Calculated properties

According to r2SCAN+U+rVV10, Na2FeCl4 in Pbam has a largest atomic moment of 3.60 μB, a magnetisation of 0.00 T and a lead of parallel spins over the best other order of -1 meV per magnetic atom. At the r2SCAN level, Co2Ni3Al4 in I4/mmm (remark: the magnetic order is undecided) shows a largest atomic moment of 1.72 μB, a magnetisation of 0.35 T, a size of the spin polarisation at Fermi level of 33 % and a lead of parallel spins over the best other order of 1 meV per magnetic atom. At the r2SCAN+rVV10 level, cesium hexabromotungstate(IV) in P4/mmm shows a largest atomic moment of 1.24 μB, a magnetisation of 0.00 T, a size of the spin polarisation at Fermi level of 0.0 % and a lead of parallel spins over the best other order of -14 meV per magnetic atom. According to r2SCAN, Sc2ZrAs in I-4 (remark: the magnetic order is undecided) has a largest atomic moment of 0.24 μB, a magnetisation of 0.11 T, a size of the spin polarisation at Fermi level of 18 % and a lead of parallel spins over the best other order of 2 meV per magnetic atom. At the r2SCAN+U level, LiPdCrF6 in P42nm shows a largest atomic moment of 2.39 μB, a magnetisation of 0.11 T and a lead of parallel spins over the best other order of -29.6 meV per magnetic atom. According to r2SCAN, Cs2O3(ClO4) in Imm2 (remark: the magnetic order is undecided) has a largest atomic moment of 0.30 μB, a magnetisation of 0.06 T and a lead of parallel spins over the best other order of 0.0 meV per magnetic atom. According to r2SCAN, KPdReO5 in Imma has a largest atomic moment of 0.14 μB, a magnetisation of 0.02 T and a size of the spin polarisation at Fermi level of 7 %. At the r2SCAN+U level, CdMnVO4 in Imma shows a largest atomic moment of 4.11 μB, a magnetisation of 0.83 T and a lead of parallel spins over the best other order of 11 meV per magnetic atom.